First-principles data

orthorhombic Ba$_4$Mn$_3$O$_{10}$ [Cmce] | r2SCAN+U | volume of the conventional unit cell (Z = 4) 955.4 Å³
orthorhombic WPt [Pmma] | r²SCAN | volume of the conventional unit cell (4 atoms) 61.00 Å³
tetragonal Mg$_3$SnS$_4$ [P4/mmm] | r2SCAN-L | volume of the conventional unit cell (Z = 1) 155.3 Å³
tetragonal Al$_3$Si$_7$C$_8$N$_2$ [P$\bar{4}$m2] | r²SCAN | volume of the conventional unit cell (Z = 1) 210.8 Å³ | volume per atom 10.54 Å³
cubic zinc hexafluorotitanate [Fm$\bar{3}$m] | r²SCAN | volume of the conventional unit cell 466.6 Å³ | number of formula units Z 4
monoclinic barium ruthenate [P2$_1$/m] | r²SCAN | volume of the conventional unit cell 139.3 Å³ | number of atoms in the cell 10 | volume per atom 13.93 Å³
cubic Rb2SiF6 [Fm-3m] | r²SCAN | volume of the conventional unit cell (Z = 4) 593.4 Å³ | volume per atom 16.48 Å³
tetragonal Ge$_3$C [P$\bar{4}$m2] | GFN1-xTB (tight binding) | volume of the conventional unit cell 73.12 Å³ | number of formula units Z 1
Rb4CeNp3S8 [R-3m] | r2SCAN+rVV10 | volume of the conventional unit cell (hexagonal axes, Z = 3) 1386 Å³ | volume per atom 28.87 Å³
cubic ordered BaTe$_{0.75}$Se$_{0.25}$ [Im$\bar{3}$m] | HSE06 | volume of the conventional unit cell (16 atoms) 578.6 Å³
orthorhombic RbMgInTe$_2$ [Cmme] | LDA | volume of the conventional unit cell 757.4 Å³ | number of atoms in the cell 20 | volume per atom 37.87 Å³
L12-ordered Fe$_3$Pt | PBE | volume of the conventional unit cell (4 atoms) 52.40 Å³